According to DFT (r2SCAN), V₂Se₉ (space group C2/c) has a mean-field transition temperature T_MF of 523 K, a Curie-Weiss temperature θ_CW of -490 K and a spin-wave velocity v_sw (maximum) of 64 km s⁻¹.
At the DFT (r2SCAN) level, Sc₆IrAs₂ (space group P6̄2m) shows a mean-field transition temperature T_MF of 426 K, a Curie-Weiss temperature θ_CW of 426 K and a spin-wave bandwidth of 306 meV.
At the DFT (r2SCAN) level, Sc₅RuIn₄ (space group P4/mmm) shows a mean-field transition temperature T_MF of 288 K and a Curie-Weiss temperature θ_CW of 229 K.
At the DFT (r2SCAN) level, ZrNi2P2 (space group P-3m1) shows a mean-field transition temperature T_MF of 99 K, a Curie-Weiss temperature θ_CW of 70 K and a spin-wave bandwidth of 270 meV.
According to DFT (r2SCAN), Mg2MoO4 (space group P4122) has a mean-field transition temperature T_MF of 527 K, a Curie-Weiss temperature θ_CW of -554 K, a spin-wave bandwidth of 151 meV, a spin-wave velocity v_sw (maximum) of 50 km s⁻¹ and a smallest spin wave velocity of 13 km s⁻¹.
According to DFT (r2SCAN), Sc₆ReO₁₂ (space group R3̄) has a mean-field transition temperature T_MF of 1.6 K, a Curie-Weiss temperature θ_CW of -0.80 K and a spin-wave bandwidth of 1.1 meV.
At the DFT (r2SCAN) level, 2H-barium manganite (space group P6₃/mmc) shows a mean-field transition temperature T_MF of 570 K and a Curie-Weiss temperature θ_CW of -528 K.
At the DFT (r2SCAN) level, La₃Mg₃Co₂ (space group C2/m) shows a mean-field transition temperature T_MF of 308 K and a Curie-Weiss temperature θ_CW of 266 K.
According to DFT (r2SCAN), Sr₃ScSn₂O₉ (space group P3̄m1) has a mean-field transition temperature T_MF of 95 K, a Curie-Weiss temperature θ_CW of 95 K and a spin-wave bandwidth of 650 meV.
According to DFT (r2SCAN), AlCrSe3 (space group Pnma) has a mean-field transition temperature T_MF of 193 K, a Curie-Weiss temperature θ_CW of 193 K and a spin-wave bandwidth of 58 meV.
According to DFT (r2SCAN), Cr₂Co₃Zn (space group P4/mmm) has a mean-field transition temperature T_MF of 478 K, a Curie-Weiss temperature θ_CW of 405 K and a spin-wave bandwidth of 364 meV.
At the DFT (r2SCAN) level, CsTiAt₃ (space group P6₃/mmc) shows a mean-field transition temperature T_MF of 373 K and a Curie-Weiss temperature θ_CW of -314 K.